Compound, Space group, Method, Remark, Energy above hull (E_hull) [meV/atom], ρ [g/cm³], Total magnetic moment μ_tot excluding 4f electrons [μB per formula unit]
Tm2Cu2O5, "Pna21, No. 33", r2SCAN, 4f levels left out, 29, 8.03, 0.00